Computed values

Crystal	Space group	System	Theory	Remark	Result
amorphous Lu1O1.09N0.27 on 4H-SiC	-	-	r²SCAN with hybrid band edges	a learned potential made the glass	valence-band offset ΔE$_v$ (barrier for holes) 0.97 eV
BaSi2O5	Pnma	electrons	r²SCAN + spin-orbit coupling	-	maximum power factor per unit relaxation time (PF/τ) at 300 K 2.9 ×10¹⁰ W/(m K² s); maximum power factor per unit relaxation time (PF/τ) at 600 K 8.4 ×10¹⁰ W/(m K² s); maximum power factor per unit relaxation time (PF/τ) at 900 K 15 ×10¹⁰ W/(m K² s)
AgIn2SbTe2	Cmc21	Sn on In's site	r²SCAN+rVV10 with HSE06 band edges	-	zero-phonon line energy E$_{ZPL}$ for capture of a hole by the defect with charge 0 0.26 eV; Franck-Condon shift d$_{FC}$ for capture of a hole by a center of charge 0 0.13 eV; average phonon energy for hole capture in charge state 0 12 meV; Huang–Rhys factor (lower bound) for hole capture in the 0 charge state 11.5; classical hole capture barrier (q = 0) 0.03 eV
WC-type ruthenium monoboride	-	-	PET-OMat-S (machine-learned potential)	-	average volume per atom 10 Å3/atom